Calculations on RhRu5MoW (Amm2) with PBEsol yield a unit cell volume of 221.0 Å³ and a number of atoms in the cell of 16.
Calculations on PdW (P4/nmm) with r2SCAN yield a conventional cell volume (Z = 2) of 61.71 Å³.
Calculations on Nb2VRh (P4/mmm) with SG4 yield a cell volume (4 atoms) of 61.61 Å³.
Calculations on Mo2O5 (C2/c) with r2SCAN+U yield a unit-cell volume (56 atoms) of 846.2 Å³.
Calculations on SnPb6S3Te4 (Cm) with r2SCAN0 yield a volume of the conventional unit cell (28 atoms) of 899.9 Å³.
Calculations on Zn2Hf (P6/mmm) with PET-MAD-S 1.6 (machine-learned potential) yield a volume of the unit cell (Z = 1) of 49.01 Å³ and a volume per atom of 16.34 Å³.
With MACE-MPA-0 (machine-learned potential), we obtain for HfSi6C7 (R3m) a unit cell volume (hexagonal axes, Z = 3) of 477.4 Å³.
With r2SCAN, we obtain for Rh3Y7 (P6_3mc) a unit-cell volume (20 atoms) of 520.4 Å³.
With PBEsol, we obtain for BaCaAg (P21/c) a unit-cell volume (Z = 4) of 428.5 Å³.
Calculations on Zr2Ti4CuAgN2 (I4/mmm) with vdW-DF3-opt2 yield a conventional cell volume of 297.6 Å³ and a number of atoms in the cell of 20.
With PBE, we obtain for BaB6 (Pm-3m) a unit-cell volume of 78.65 Å³ and a number of atoms in the cell of 7.
Calculations on FeSi (Pm-3m) with MS2 yield a unit cell volume of 20.65 Å³, a number of formula units Z of 1 and a volume per atom of 10.33 Å³.
With r2SCAN, we obtain for YFe4Ge2 (P42/mnm) a unit cell volume (14 atoms) of 212.7 Å³ and a volume per atom of 15.19 Å³.
With HSE03, we obtain for PdNb2Si2 (Immm) a cell volume of 151.0 Å³, a number of formula units Z of 2 and a volume per atom of 15.10 Å³.
Calculations on AgNaF4 (Pnna) with r2SCAN yield a unit-cell volume (24 atoms) of 346.1 Å³.
Calculations on Tl2S (P63/mmc) with r2SCAN+rVV10 yield a unit cell volume of 180.4 Å³ and a number of formula units Z of 2.
With r2SCAN, we obtain for Ir11Ti2LiCsSb2 (P4/mmm) a unit cell volume (17 atoms) of 306.3 Å³ and a volume per atom of 18.02 Å³.
Calculations on YScSe2 (P-3m1) with r2SCAN yield a conventional cell volume of 90.00 Å³ and a number of formula units Z of 1.
Calculations on SnSi7 (P3m1) with GFN1-xTB (tight binding) yield a unit cell volume of 184.4 Å³ and a number of atoms in the cell of 8.
Calculations on δ-UGd6O12 with r2SCAN yield a unit-cell volume (hexagonal axes, 57 atoms) of 836.8 Å³.
With PET-OMat-S (machine-learned potential), we obtain for NiFe2P (I-4) a volume of the unit cell of 353.4 Å³ and a number of atoms in the cell of 32.
Calculations on bixbyite In2O3 with optB88-vdW yield a unit cell volume (80 atoms) of 1076 Å³.
Calculations on K3HCl2 (P-3m1) with PBEsol yield a unit cell volume (Z = 1) of 167.3 Å³ and a volume per atom of 27.89 Å³.
Calculations on In3GaSb2Bi2 (Cm) with LDA yield a cell volume V of 536.7 Å³ and a number of atoms in the cell of 16.
With r2SCAN, we obtain for CoSbSe (Pmn2_1) a unit cell volume (6 atoms) of 111.4 Å³.
Calculations on Hf2TaC2N (I4mm) with PBEsol yield a unit cell volume (12 atoms) of 138.1 Å³.
Calculations on TiSiO4 (Cmmm) with PET-MAD-S 1.6 (machine-learned potential) yield a volume of the unit cell of 108.9 Å³, a number of atoms in the cell of 12 and a volume per atom of 9.071 Å³.
With PBEsol, we obtain for CoNb (P-6m2) a unit cell volume (Z = 1) of 27.77 Å³.
With PBEsol, we obtain for MgCaRb2Sb2 (P-4m2) a cell volume (6 atoms) of 217.1 Å³.
Calculations on Ir3Pd3GeSi2 (P-6) with PBEsol yield a volume of the conventional unit cell (9 atoms) of 128.4 Å³.
With HSE06, we obtain for CrS (P6_3/mmc) (remark: not the ground state; doubtful) a cell volume V of 66.80 Å³ and a number of formula units Z of 2.
With PET-OMAD-S (machine-learned potential), we obtain for CuV7 (Im-3m) a cell volume of 203.5 Å³ and a number of atoms in the cell of 16.